mBEEF predicts that Al3BNP3 (Cm, No. 8) (under biaxial strain of +2% in the (010) plane) has a median optical transition energy E_med of 5.434 eV.
PBEsol gives Cd4SSeTe2 (I-42m, No. 121) a median optical transition energy E_med of 4.065 eV and a harmonic mean of the directional hole effective masses of 0.130 m_e.
r2SCAN+rVV10 predicts that cubic CaTiO3 has a median optical transition energy E_med of 6.372 eV.